First-principles data

Within PBEsol+D3(BJ), C5H9NO3S [P1] is found to have a unit cell volume (19 atoms) of 161.1 Å³.